Computed values

tetragonal Sc4Zr2Al2ON (No. 139) / PBEsol / K_0 126 GPa